Task: estimate the r2SCAN+rVV10 result for the perovskite YCrO3 (001)/cubic SrTiO3 (110) interface.
Answer: interfacial work of separation 3.30 J m-2, shortest film–substrate distance 1.90 Å and interface dipole -0.17 eV

Q: What does r²SCAN give for Hf2NbIn (P4/mmm)?
A: The N_5d(EF) of Hf in states/(eV·Hf atom) is 0.77, the N_4d(EF) of Nb in states/(eV·Nb atom) is 1.12, the N_5s(EF) of In in states/(eV·In atom) is 0.015 and the N_5p(EF) of In in states/(eV·In atom) is 0.41.

Task: estimate the r2SCAN with HSE06 band edges result for the N_O defect in beta-platinum dioxide (Δμ from equilibrium with the host's decomposition products).
Answer: formation energy at the VBM for charge state +1 1.65 eV, formation energy at the VBM for charge state 0 2.42 eV and formation energy at the VBM for charge state -1 4.36 eV

Task: estimate the r²SCAN result for Ba2YGaS5 (No. 36).
Answer: na 2.328, refractive index for light polarized along the b axis 2.230 and refractive index for polarisation parallel to the c-axis 2.226

Task: estimate the r2SCAN shifted to the HSE06 gap result for La5Ir2O12 (No. 12).
Answer: long-wavelength refractive index 2.61, high-frequency dielectric constant ε∞ 6.81, index of refraction n for 589 nm light 2.05, double refraction at long wavelengths 1.006, double refraction for 589 nm light 0.988 and direct absorption onset at α = 1 μm⁻¹ 0.85 eV

Task: estimate the r2SCAN+rVV10 result for CrPSeS3 (C2/m).
Answer: EFG Vzz (Cr) -2.67 ×10²¹ V/m², η of the EFG at Cr 0.21, abs(CQ) for Cr 9.69 MHz, highest Cr NQR frequency 4.88 MHz, EFG Vzz (P) 2.17 ×10²¹ V/m² and η of the EFG at P 0.78

Q: What does r²SCAN give for Ti8PbGe3 (No. 44) (P = 2.5 GPa)?
A: The lowest Γ-point phonon frequency excluding acoustic modes (imaginary reported as negative) is 97.08 cm^-1.

Task: estimate the PBEsol result for ZrTaGaC (No. 164).
Answer: DOS near EF (about ±0.2 eV) 0.287 states/eV per atom

Task: estimate the vdW-DF-cx result for Au3NO3Se (R3c) (remark: doubtful: it includes the strain energy of another functional's geometry).
Answer: ΔEf 0.27 eV/atom

Q: What does r²SCAN give for Hf2ZrB6 (No. 191)?
A: The ρλ product along the least favorable axis is 24.9 ×10⁻¹⁶ Ω m².

Q: What does r2SCAN+U+rVV10 give for AgMn3I8 (C2/m)?
A: The absolute value of the spin moment μS at the Ag site (SOC included) is 0.11 Bohr magnetons, the absolute value of the spin moment μS at the Mn site (SOC included) is 4.61 Bohr magnetons and the net spin magnetic moment including spin–orbit interaction is 14.23 μB per formula unit.

Q: What does r²SCAN give for Y3Co2Sn7 (No. 65)?
A: The Re εr at 633 nm wavelength is 2.9 and the ε2 at 633 nm is 26.

Q: What does HSE06 give for CsRbAu2S4 (No. 83)?
A: The Debye temperature ΘD from the average sound velocity is 162.2 K.

Q: What does r2SCAN+U give for delafossite palladium cobaltate (No. 166) (at a temperature of 600 K)?
A: The frequency at 50% cumulative lattice thermal conductivity is 128 cm^-1 and the frequency at 90% cumulative lattice thermal conductivity is 305 cm^-1.

Q: What does LDA give for Rh2Sn3Pb (No. 42)?
A: The DOS near EF (about ±0.2 eV) is 0.443 states/eV per atom.

Q: What does r²SCAN give for UPdGe (No. 62)?
A: The maximum magnetic moment on an individual atom is 2.38 Bohr magnetons, the μ0M is 0.00 T, the absolute value of the spin polarization at EF is 0.00 % and the ferromagnetic stabilization energy relative to the lowest competing magnetic order is -56 meV per magnetic atom.